Computed values

lanthanum hexaboride in Pm-3m, cubic by r2SCAN -> net magnetic moment per formula unit 0.00 μB
AuBaAs in P6₃/mmc, hexagonal by PBE -> net magnetic moment per formula unit 0.00 μB
silver chromium diselenide in R3m, rhombohedral by r2SCAN+rVV10 -> net magnetic moment per formula unit 0.00 μB
Ag₂Ru₂ZrY₂ in I4/mmm, tetragonal by r2SCAN -> net magnetic moment per formula unit 0.00 μB
RbCuMnTe2 in F222 by HLE17 (remark: another spin order may be lower) -> net magnetic moment per formula unit 5.00 μB
BaSrFe2O6 in P4/mmm by r2SCAN (remark: the magnetic order is undecided) -> net magnetic moment per formula unit 7.97 μB
PtNiSi in Pnma, orthorhombic by r2SCAN -> net magnetic moment per formula unit 0.00 μB
ScNi₂O₄ in I4₁/a, tetragonal by r2SCAN -> net magnetic moment per formula unit 0.00 μB
BeLi₄N₂ in R-3m, rhombohedral by HSE06 -> net magnetic moment per formula unit 0.00 μB
rubidium tetrachloroplatinate in P4/mmm, tetragonal by r2SCAN+rVV10 -> net magnetic moment per formula unit 0.00 μB
Zn₂Rh₃V in Cmmm, orthorhombic by r2SCAN -> net magnetic moment per formula unit 0.00 μB
stannite-type CZTS by r2SCAN -> net magnetic moment per formula unit 0.00 μB
Al₁₂Ba₇NaKO₂₄Te in Pm, monoclinic by r2SCAN -> net magnetic moment per formula unit 0.00 μB
NpB2Si in R-3m by r2SCAN (remark: another spin order may be lower) -> net magnetic moment per formula unit 3.49 μB
Li2Ni3Te2O12 in R-3 by r2SCAN -> net magnetic moment per formula unit 0.00 μB
Pt₃CdO₆ in Cmmm, orthorhombic by r2SCAN -> net magnetic moment per formula unit 0.00 μB